Simulation summary

- SrCa26(O2)27 (space group I4/mmm): r2SCAN meta-GGA volume of the unit cell (162 atoms) 1954 Å³
- MgYRh2Ga2 (space group P-3m1): MACE-MPA-0 (machine-learned potential) volume of the unit cell (6 atoms) 108.4 Å³